Computed values

| Formula | Space group | Functional | Result |
|---|---|---|---|
| C₃₀H₂₈N₂O₁₄Zn₃ | P1̄ | r²SCAN+rVV10 | hole effective mass along [11̄0] 27 m_0; effective mass of holes at an angle of 11° to [110] 49 m_0 |
| BaSiF₆ | R3̄m | DFT (r2SCAN) | hole eff. mass (ab plane) 5.4 m_0; hole effective mass along c 3.3 m_0 |
| Cs₂NiMoSe₄ | Fddd | r²SCAN+rVV10 | a-axis hole effective mass 1.5 m_0; b-axis hole effective mass 4.3 m_0; hole effective mass along c 29 m_0 |
| C₁₂H₁₆Br₂ | P2₁/c | r²SCAN+rVV10 | b-axis hole effective mass 1.3 m_0; hole effective mass at 2 degrees from the direction perpendicular to the bc plane 3.4 m_0 |
| RbHgAlF₆ | P312 | DFT (r2SCAN) | hole eff. mass (ab plane) 9.9 m_0 |
| Ba5In4Te4S7 | Imm2 | r²SCAN+rVV10 | hole effective mass along c 0.39 m_0; a-axis hole effective mass 1.9 m_0 |
| C₁₄H₁₀ClNO₂ | P1̄ | r²SCAN+rVV10 | b-axis hole effective mass 4.4 m_0; hole effective mass at 25 degrees from the direction perpendicular to the bc plane 42 m_0 |
| AgPbInF₆ | P4₂nm | DFT (r2SCAN) | hole eff. mass (ab plane) 5.1 m_0 |
| RbLaF4 | P4/mmm | DFT (r2SCAN) | hole eff. mass (ab plane) 2.7 m_0 |
| Rb₃Br₂Cl | P3̄m1 | r²SCAN+rVV10 | hole eff. mass (ab plane) 3.7 m_0; hole effective mass along c 23 m_0 |
| InAlMoO6 | P42nm | DFT (r2SCAN) | hole eff. mass (ab plane) 1.7 m_0; hole effective mass along c 2.4 m_0 |
| SrEuSi₂N₄ | I4̄ | DFT (r2SCAN) | hole eff. mass (ab plane) 37 m_0 |
| Bi₄V₂O₁₁ | Cm | DFT (r2SCAN) | b-axis hole effective mass 1.4 m_0; hole mass 16° off the ab-plane normal 4.3 m_0; effective hole mass along a direction 16° from the a axis 9.3 m_0 |
| C₆H₃FeN₂O₅ | C2/c | r²SCAN+rVV10 | a-axis hole effective mass 8.7 m_0; effective hole mass along the ab-plane normal 37 m_0 |
| C₁₃H₉N₅O₅Zn | C2/c | r²SCAN+rVV10 | hole mass 26° off the ab-plane normal 5.6 m_0; effective mass of holes at an angle of 5° to [101̄] 7.8 m_0; b-axis hole effective mass 13 m_0 |
| C₁₁H₁₁N₃O | P1̄ | r²SCAN+rVV10 | effective hole mass along a direction 4° from the a axis 3.6 m_0; effective mass of holes at an angle of 17° to [011̄] 8.6 m_0 |
| LaFe₂PaO₈ | I4̄m2 | r²SCAN+U | hole eff. mass (ab plane) 1.1 m_0; hole effective mass along c 4.7 m_0 |
| CsKCl2 | R-3m | r²SCAN+rVV10 | hole eff. mass (ab plane) 4.9 m_0; hole effective mass along c 3.8 m_0 |
| C₁₀H₉NO | P2₁ | r²SCAN+rVV10 | b-axis hole effective mass 4.3 m_0; m* of holes at 19° from the c-axis 20 m_0; hole effective mass at 19 degrees from the direction perpendicular to the bc plane 31 m_0 |
| NaBeAsO₄ | I4̄ | DFT (r2SCAN) | hole eff. mass (ab plane) 3.3 m_0; hole effective mass along c 2.5 m_0 |
| CsNiSbCl₆ | P312 | r²SCAN+U+rVV10 | hole eff. mass (ab plane) 20 m_0; hole effective mass along c 19 m_0 |
| ZnSb₂O₃Cl₂ | Pnma | r²SCAN+rVV10 | a-axis hole effective mass 1.8 m_0; b-axis hole effective mass 7.8 m_0; hole effective mass along c 9.6 m_0 |
| C₃₂H₂₄N₆O₂ | P1̄ | r²SCAN+rVV10 | effective mass of holes at an angle of 8° to [111] 2.9 m_0; effective hole mass along a direction 17° from the a axis 6.0 m_0; effective mass of holes at an angle of 7° to [011̄] 34 m_0 |
| Sr₂ErNpN₄ | P2/m | DFT (r2SCAN) | b-axis hole effective mass 0.70 m_0; hole effective mass along c 9.8 m_0 |
| C₂₄H₃₀N₄O₆P₂ | P1̄ | r²SCAN+rVV10 | effective mass of holes at an angle of 22° to [110] 17 m_0; effective mass of holes at an angle of 12° to [101] 40 m_0 |
| C₁₉H₁₅N₃O | P1̄ | r²SCAN+rVV10 | hole mass 16° off the ab-plane normal 6.1 m_0; effective hole mass along a direction 13° from the a axis 38 m_0 |
| C14H13O5P | P-1 | r²SCAN+rVV10 | effective hole mass at 10 degrees from the direction perpendicular to the a–c plane 4.5 m_0; m* of holes at 9° from the c-axis 10 m_0 |
| SrMgBiF | P4/nmm | r²SCAN+rVV10 | hole eff. mass (ab plane) 0.32 m_0; hole effective mass along c 31 m_0 |
| Fr₃Hg₂F₇ | I4/mmm | DFT (r2SCAN) | hole eff. mass (ab plane) 1.1 m_0 |
| Rb2AgSb | Cmcm | r²SCAN+rVV10 | b-axis hole effective mass 2.4 m_0; hole effective mass along c 2.5 m_0; a-axis hole effective mass 6.8 m_0 |